First-principles data

compound	space group	functional	result
NaBaHgBi	F-43m	DFT (PBEsol)	unit cell volume (16 atoms) 517.6 Å³
Ti2AgH2	I4/mmm	HSE06 hybrid DFT	volume of the unit cell (10 atoms) 110.1 Å³
U3As2N3	P3m1	r2SCAN meta-GGA	unit cell volume (8 atoms) 137.8 Å³
V6CoSi	Pm-3	r2SCAN meta-GGA	cell volume V (Z = 1) 100.5 Å³
BaSr3Ge2As4	P21	PET-OMAD-S (machine-learned potential)	volume of the unit cell 556.0 Å³; number of formula units Z 2; volume per atom 27.80 Å³
RbCrS2	R3m	HSE06 hybrid DFT	unit-cell volume (hexagonal axes) 259.4 Å³; number of formula units Z 3
Mg4Ni2In3	C2/m	r2SCAN meta-GGA	cell volume V 343.3 Å³; number of atoms in the cell 18
Pb2RuBiO6	Fm-3m	DFT (PBEsol)	unit cell volume 583.7 Å³; number of formula units Z 4
CdZn4Se3Te2	R3m	r2SCAN+rVV10	unit cell volume (hexagonal axes) 772.9 Å³; number of atoms in the cell 30; volume per atom 25.76 Å³
Cu3Rh	P63/mmc	SG4	unit-cell volume (Z = 2) 96.26 Å³
HfTiO4	P-4m2	DFT (PBE)	cell volume (6 atoms) 63.92 Å³; volume per atom 10.65 Å³
PaRhP	P-6m2	r2SCAN meta-GGA	volume of the unit cell (3 atoms) 54.33 Å³